* MoTeSe (P-3m1): optB86b-vdW volumetric mass density 7.32 g/cm3, signed distance to the hull of all other phases (positive above) 27 meV atom⁻¹
* orthorhombic copper germanate: HSE06+D3(BJ) (remark: not the ground state) min. optical phonon freq. at Γ (imag. as negative) 55.07 1/cm
* Ag3PdF6 (P21/c): HSE06 electronic part of the relative permittivity (εel) 3.73, refractive index (RI) 1.93, optical birefringence 0.100, below-gap reflectance 0.101, electronic polarizability αe 16.4 Å³ per formula unit
* Li2CdGeSe2Te2 (C2): PBEsol ΔE vs. Fmm2 order -8.679 meV atom⁻¹
* orthorhombic LaInO3(110)/hexagonal ZnO(11-20) heterojunction: r²SCAN+rVV10 with HSE06 band edges hole barrier from LaInO3 into ZnO -0.264 eV, electron barrier from ZnO into LaInO3 1.56 eV
* tsumoite (bismuth monotelluride): r²SCAN+SOC (remark: The undoped crystal's own electrons and holes change the coefficient by 10 μV/K or more up to 10²⁰ per cm³ at 300 K, up to 10²⁰ at 600 K and up to 10²⁰ at 900 K, and the second set's often at heavier doping and lower temperature too. Those values, of which some even have their sign reversed, hang on the overlap, and on giving electrons and holes the same relaxation time. r2SCAN can close a real gap. HSE06 gives these bands no gap) Seebeck tensor component Saa at room temperature without doping 62 uV/K, Seebeck tensor component Saa at 600 K without doping 15 uV/K, Seebeck tensor component Saa at 900 K without doping -24 uV/K
* Ca6CuIn3 (P21/m): r2SCAN DOS at the Fermi level 0.39 per eV per atom
* Ga2SiTe (I-42d): r²SCAN+rVV10 increase in Raman shift of the highest-energy Raman-allowed mode under a linear compression of 1% 13.3 1/cm